Calculated properties

We ran SevenNet-0 (machine-learned potential) on lithium niobite (LiNbO2) and found that its volume of the conventional unit cell (Z = 2) is 79.41 Å³. When (NH4)2C4O6N8·2H2O (P-1) is calculated with r2SCAN+rVV10, the unit cell volume is 306.7 Å³ and the number of formula units Z is 1. When orthorhombic AsIn2P (Pna2_1, #33) is calculated with r2SCAN, the unit-cell volume is 432.6 Å³ and the number of formula units Z is 4. We ran r2SCAN+U on RbNiO2 (C2/m) and found that its cell volume V (Z = 2) is 103.4 Å³ and its volume per atom is 12.93 Å³. We ran MACE-MPA-0 (machine-learned potential) on rhombohedral MoNi3 (R-3m, #166) and found that its volume of the unit cell (hexagonal axes) is 146.5 Å³ and its number of atoms in the cell is 12. We ran optB88-vdW on monoclinic GaSbSe2Te (Cm, #8) and found that its volume of the unit cell (20 atoms) is 554.1 Å³ and its volume per atom is 27.71 Å³. When monoclinic Li3O6SbZn2 (C2/m, #12) is calculated with PET-MAD-S 1.6+D3(BJ) (machine-learned potential), the cell volume V (24 atoms) is 225.9 Å³ and the volume per atom is 9.412 Å³. We ran r2SCAN on orthorhombic IrRh (Pmmn, #59) and found that its unit-cell volume (4 atoms) is 55.79 Å³. We ran r2SCAN on monoclinic Al2As2Ga3InP4 (Cm, #8) and found that its unit-cell volume (Z = 2) is 528.4 Å³ and its volume per atom is 22.02 Å³. When monoclinic As2O7Ti (C2, #5) is calculated with r2SCAN, the unit-cell volume is 253.6 Å³, the number of formula units Z is 2 and the volume per atom is 12.68 Å³. When Fe6CoPt (P4/mmm) is calculated with PBE, the unit cell volume is 98.53 Å³ and the number of formula units Z is 1. When cubic CuFeInTi (F-43m, #216) is calculated with PBEsol (remark: not the ground state), the cell volume V is 228.6 Å³ and the number of formula units Z is 4.